{"compound": "K2AgIn3Se6", "space_group": "C2/c, #15", "method": "r²SCAN+D4", "volume of the conventional unit cell (96 atoms) [Å³]": 2895}
{"compound": "KHfTiN3", "space_group": "I4mm, #107", "method": "r2SCAN", "cell volume V (Z = 2) [Å³]": 168.4, "volume per atom [Å³]": 14.03}
{"compound": "chalcopyrite silver indium selenide", "space_group": "I-42d, #122", "method": "PBE", "unit-cell volume (16 atoms) [Å³]": 463.2}
{"compound": "Cs2PbTe2", "space_group": "Ibam, #72", "method": "r2SCAN", "volume of the conventional unit cell [Å³]": 1031, "number of atoms in the cell": 20}